Simulation summary

formula & space group & method & width of the hyperbolic region [eV] & absorptive part ε2 of the interband dielectric function averaged from 800 to 2500 nm \\
\hline
MgNiPtGa & I-4m2 & DFT (r2SCAN) & 0.00 & 25 \\
Ba1 Pd10 Sr1 & Pmmm & DFT (r2SCAN) & 0.00 & 34 \\
S1 Se5 Zr4 & C2/m & DFT (r2SCAN) & 0.63 & 7.5 \\
Au1 Nb1 Ta1 & P21/m & DFT (r2SCAN) & 0.00 & 57 \\
Co1 Nb1 Zr1 & Fmmm & DFT (r2SCAN) & 0.00 & 59 \\
ScHf2Ir3 & P4/mmm & DFT (r2SCAN) & 0.00 & 26 \\
HfPdPtCu & I-4m2 & DFT (r2SCAN) & 0.18 & 10 \\
YAl11 & I41/amd & DFT (r2SCAN) & 0.00 & 120 \\
YPd2Ga & Pnma & DFT (r2SCAN) & 0.00 & 31 \\
Ni1 Si1 Y2 & Amm2 & DFT (r2SCAN) & 0.00 & 36 \\
Ag1 Pd1 Se4 & P2/m & DFT (r2SCAN) & 0.00 & 23 \\
YPtAl & Pnma & DFT (r2SCAN) & 0.00 & 38 \\
PdAuS2 & R-3m & DFT (r2SCAN) & 0.05 & 8.5 \\
Al4 Ga2 La1 Rh1 & P4/mmm & DFT (r2SCAN) & 0.00 & 36 \\
Al1 Bi1 Mg6 & Amm2 & DFT (r2SCAN) & 0.00 & 78 \\
Cu3 Zn4 & P63/m & DFT (r2SCAN) & 0.00 & 23 \\